DFT results

At the HSE06 level, Zn7Sn3 (C2/m) shows a volume of the conventional unit cell of 393.5 Å³ and a number of formula units Z of 2.

At the PBEsol level, AgAuCuSn (P2_1/m) shows a volume of the conventional unit cell (Z = 2) of 136.2 Å³.

According to r2SCAN, Y2AgGa8 (P4/mmm) has a volume of the conventional unit cell of 211.8 Å³ and a number of formula units Z of 1.

According to OFR2, K2TaNbO6 (Imm2) has a volume of the conventional unit cell of 255.4 Å³, a number of formula units Z of 2 and a volume per atom of 12.77 Å³.

According to PET-MAD-S 1.6 (machine-learned potential), BaMg2Sb2 (P-3m1) has a volume of the conventional unit cell of 162.5 Å³ and a number of atoms in the cell of 5.

According to r2SCAN, LiInS2 (P3m1) has a volume of the conventional unit cell of 81.78 Å³, a number of formula units Z of 1 and a volume per atom of 20.44 Å³.

According to SevenNet-l3i5 (machine-learned potential), Hf4ZrSc3Si4Ge4 (Cm) has a volume of the conventional unit cell (Z = 2) of 584.6 Å³ and a volume per atom of 18.27 Å³.

At the rVV10 level, ScTi4Cu (P4/mmm) shows a volume of the conventional unit cell (Z = 1) of 105.2 Å³.

According to WC, WO3 (Pm-3m) has a volume of the conventional unit cell (4 atoms) of 54.98 Å³.

At the TPSS level, Hf2MoSb (P4/mmm) shows a volume of the conventional unit cell of 78.52 Å³ and a number of atoms in the cell of 4.

According to r2SCAN, Ti4Ir2N (Fd-3m) has a volume of the conventional unit cell of 1561 Å³, a number of formula units Z of 16 and a volume per atom of 13.94 Å³.

According to SevenNet-l3i5 (machine-learned potential), Mg2InGaO5 (P6_3/mmc) has a volume of the conventional unit cell of 218.8 Å³ and a number of formula units Z of 2.